the Tl2Te3 (001) surface [No. 15] (Te termination above Tl, from the bulk band edges) was studied in HSE06 hybrid DFT, where its surface ionisation energy equals 4.61 eV.
Within r2SCAN meta-GGA, the (001) surface of CuTiF6 [P-1] (ending in half a plane of Cu over 3 F, from the bulk band edges) is found to have a surface ionisation energy of 8.34 eV.
Within r²SCAN+U, the CoSnO3 (11-20) surface [No. 161] (O termination above O and O, from the bulk band edges) is found to have a surface ionisation energy of 7.06 eV.
the Sc3InO6 (111) surface [No. 54] was studied in r2SCAN meta-GGA, where its surface ionisation energy equals 6.33 eV.